Calculated properties

## P-3m1 SrZn2P2(0001) on P63/mmc GaS(0001)
r2SCAN+rVV10 with HSE06 band edges results
valence offset (film less substrate): 1.44 eV
conduction offset (film less substrate): 0.608 eV

## ZrSiO4(110) [I41/amd]/SrHCl(001) [P4/nmm] interface
r2SCAN+rVV10 with HSE06 band edges results
valence offset (film less substrate): -2.51 eV
conduction offset (film less substrate): -1.06 eV

## CdO(100) [Fm-3m]/TeO2(101) [P41212] interface
r2SCAN+rVV10 with HSE06 band edges results
valence offset (film less substrate): 0.646 eV
conduction offset (film less substrate): -2.60 eV

## I4/mmm SrO2(001) on Fd-3m La2Sn2O7(100)
r2SCAN+rVV10 with HSE06 band edges results
valence offset (film less substrate): 0.521 eV
conduction offset (film less substrate): 0.784 eV

## PbS(111) [Fm-3m]/PbF2(111) [Fm-3m] interface
r2SCAN+rVV10 with HSE06 band edges results
valence offset (film less substrate): 3.57 eV
conduction offset (film less substrate): -1.41 eV

## SrBi2O4(100) [C2/m]/GeO2(100) [P42/mnm] interface
r2SCAN+rVV10 with HSE06 band edges results
valence offset (film less substrate): 3.35 eV
conduction offset (film less substrate): 3.14 eV

## KMgF3(100) [Pm-3m]/AlGaAs2(001) [P-4m2] [zincblende (100)] interface
r2SCAN+rVV10 with HSE06 band edges results
valence offset (film less substrate): -5.11 eV
conduction offset (film less substrate): 2.94 eV

## LiCl(100) [Fm-3m]/CuI(110) [F-43m] interface
r2SCAN+rVV10 with HSE06 band edges results
valence offset (film less substrate): -2.47 eV
conduction offset (film less substrate): 2.87 eV

## F-43m BN(110) on I-42d CuBSe2(101)
r2SCAN+rVV10 with HSE06 band edges results
valence offset (film less substrate): -2.94 eV
conduction offset (film less substrate): 0.507 eV

## CdSe(110) [F-43m]/InGaSb2(100) [P-4m2] [zincblende (110)] interface
HSE06 hybrid DFT results
remark: not checked against measurements
valence offset (film less substrate): -1.50 eV
conduction offset (film less substrate): -0.22 eV

## CdZnTe2(100) [P-4m2] [zincblende (110)]/AlAs(110) [F-43m] interface
r2SCAN+rVV10 with HSE06 band edges results
valence offset (film less substrate): 0.37 eV
conduction offset (film less substrate): -0.08 eV

## AlInAs2(112) [P-4m2] [zincblende (110)]/Pb2O3(10-1) [P21/c] interface
r2SCAN+rVV10 with HSE06 band edges results
valence offset (film less substrate): 1.29 eV
conduction offset (film less substrate): 0.70 eV

## R-3m Ba3V2O8(0001) on P3121 GaPO4(0001)
r2SCAN+rVV10 with HSE06 band edges results
valence offset (film less substrate): 0.71 eV
conduction offset (film less substrate): -0.66 eV

## InGaO3(10-12) [P63/mmc]/Na2S(110) [Fm-3m] interface
r2SCAN+rVV10 with HSE06 band edges results
valence offset (film less substrate): -1.51 eV
conduction offset (film less substrate): -1.80 eV

## Ag3PO4(110) [P-43n]/As2S3(010) [P21/c] interface
r2SCAN+rVV10 with HSE06 band edges results
valence offset (film less substrate): 0.75 eV
conduction offset (film less substrate): -0.19 eV

## ZnSnAs2(110) [I-42d]/BAs(110) [F-43m] interface
r2SCAN+rVV10 with HSE06 band edges results
valence offset (film less substrate): -0.32 eV
conduction offset (film less substrate): -1.43 eV